Calculated properties

potassium thallium tin oxide (K₃Tl₃SnO₈) (R3̄m) was studied in r2SCAN meta-GGA, where its main component V_zz of the EFG tensor at Sn equals 4.93 ×10²¹ V/m² and its η_Q(Sn) equals 0.00. rubidium barium uranium selenide (RbBaUSe₄) (I4mm) was studied in r²SCAN+rVV10, where its energy above the hull (EAH) equals 39 meV per atom, its E_coh equals 4.53 eV/atom, its volumetric mass density equals 5.34 g cm⁻³ and its formation energy with SOC equals -1.705 eV/atom. Within HSE06 hybrid DFT, ruthenium palladium nickel silicide (RuPd₂NiSi₄) (Pm) is found to have a calculated energy gap of 0.00 eV. Within r2SCAN meta-GGA, samarium platinum fluoride (SmPtF₇) (P2₁/c) is found to have an electron density-of-states effective mass of 9.0 mₑ, an electron effective density of states (Nc) at 300 K of 6.8e+20 cm⁻³, an energy offset of the second conduction band from the first of 0.00 eV, a hole effective mass of 8.4 mₑ, a hole DOS effective mass of 15 mₑ and an effective density of states for holes at T = 300 K of 1.4e+21 cm⁻³. strontium scandium chromium oxide (Sr₂ScCrO₆) (C2/m) was studied in r²SCAN+U, where its valence band edge splitting ΔE_v between spin channels equals 0.28 eV and its CBM offset between the two spin channels equals 1.02 eV. the Y-Ag-Zn-Al compound YAgZnAl₂ (I4mm) was studied in HSE12s, where its mean atomic volume equals 19.4 A^3/atom. Within r²SCAN+rVV10, bismuth indium telluride (Bi₃InTe₆) (C2/m) is found to have a volumetric mass density of 7.33 g cm⁻³, an energy above the convex hull of competing phases of 14 meV per atom and an E_coh of 2.82 eV/atom. ordered Hf₃Mo₀.₅W₀.₅Co₂ (I4/mmm) (cell parameters taken from Al₆MoWCo₄) was studied in PET-OMat-S (machine-learned potential) (remark: without LO-TO splitting), where its maximum zone-center phonon frequency (no LO-TO splitting) equals 288 cm^-1. Within r²SCAN+rVV10, C₁₁H₁₃ClN₂O₅S (P1̄) is found to have an absolute value of eQV_zz/h at the chlorine nucleus of 69.0 MHz and a highest-frequency Cl NQR line of 34.5 MHz. Within DFT (PBEsol), Rh5Ni (P-3m1) is found to have a DOS near E_F (about ±0.2 eV) of 1.430 states/eV per atom, a spin polarization around the Fermi energy of -9.18 % and a maximum local spin moment of 0.464 μ_B. strontium nickel iridium oxide (Sr₂NiIrO₆) (P1) was studied in r²SCAN+U, where its bulk modulus B_0 equals 151 GPa. A Li-on-Mg substitution in ordered inverse spinel magnesium gallate (P4₁22) (defect formation energy minimized over growth conditions) was studied in r²SCAN with HSE06 band edges, where its formation energy with the Fermi level at midgap equals 0.93 eV.